{"formula": "C22H26CdN8O6", "sg": "P-1", "xc": "r2SCAN+rVV10", "K/G": 3.13, "longitudinal sound velocity v_L [km/s]": 3.76, "transverse speed of sound [km/s]": 1.78, "average elastic wave velocity v_m [km/s]": 2.00, "T_Debye [K]": 287, "theoretical minimum κ_L [W/(m·K)]": 0.94}
{"formula": "Y3VO6", "sg": "R-3", "xc": "r2SCAN+U", "K/G": 6.20, "longitudinal sound velocity v_L [km/s]": 6.19, "transverse speed of sound [km/s]": 2.26, "average elastic wave velocity v_m [km/s]": 2.56, "T_Debye [K]": 320, "theoretical minimum κ_L [W/(m·K)]": 1.0}
{"formula": "tetragonal CoMnTi4", "sg": "P4/mmm, tetragonal", "xc": "r2SCAN", "remark": "metallic, and in good metals electrons carry most of the heat", "K/G": 1.78, "longitudinal sound velocity v_L [km/s]": 5.93, "transverse speed of sound [km/s]": 3.36, "average elastic wave velocity v_m [km/s]": 3.74, "T_Debye [K]": 448, "theoretical minimum κ_L [W/(m·K)]": 1.1}
{"formula": "γ-F6Na2Zr", "xc": "r2SCAN", "K/G": 2.09, "longitudinal sound velocity v_L [km/s]": 4.65, "transverse speed of sound [km/s]": 2.51, "average elastic wave velocity v_m [km/s]": 2.80, "T_Debye [K]": 354, "theoretical minimum κ_L [W/(m·K)]": 0.97}